ZrS3 (space group No. 11)
functional: PBE+D3(BJ)
remark: doubtful
volume of the conventional unit cell (Z = 2): 161.9 Å³

Ti8C5 (space group No. 166)
functional: PBE
cell volume V (hexagonal axes, 39 atoms): 484.8 Å³

NaSi2N3 (space group No. 36)
functional: PBEsol
cell volume (24 atoms): 255.1 Å³

Sr2Cu2Zn3 (space group C2/m)
functional: r2SCAN
conventional cell volume (14 atoms): 293.9 Å³

Ga2Al2N3Sb (space group No. 8)
functional: PBEsol
volume of the conventional unit cell (16 atoms): 242.6 Å³
volume per atom: 15.16 Å³

BaPr2ZnO5 (space group No. 140)
functional: HSE06
unit cell volume (Z = 4): 539.3 Å³
volume per atom: 14.98 Å³

C (space group No. 166)
functional: rVV10
unit-cell volume (hexagonal axes): 108.9 Å³
number of atoms in the cell: 12

ordered Cd0.25Hg0.75Te (space group No. 121)
functional: PBEsol
conventional cell volume: 550.5 Å³
number of atoms in the cell: 16

C6H6O7 (space group No. 19)
functional: r²SCAN+D3(BJ)
unit cell volume (Z = 4): 697.0 Å³

K2PuCl6 (space group No. 12)
functional: r2SCAN
cell volume: 546.0 Å³
number of atoms in the cell: 18

NbCu2CoAl2 (space group No. 51)
functional: HSE06
volume of the unit cell: 157.1 Å³
number of formula units Z: 2

GaB2 (space group P6/mmm)
functional: r2SCAN
volume of the conventional unit cell: 28.05 Å³
number of formula units Z: 1

Sc4CN (space group P2/m)
functional: HISS
unit cell volume (6 atoms): 100.6 Å³
volume per atom: 16.76 Å³

Bi24NbSb7S48 (space group P1)
functional: r²SCAN+rVV10
cell volume V: 2071 Å³
number of atoms in the cell: 80
volume per atom: 25.89 Å³

CuMgNiCoSe4 (space group No. 194)
functional: r²SCAN+rVV10
cell volume: 605.8 Å³
number of atoms in the cell: 32

AgRhS2 (space group No. 166)
functional: HISS
conventional cell volume (hexagonal axes): 230.6 Å³
number of atoms in the cell: 12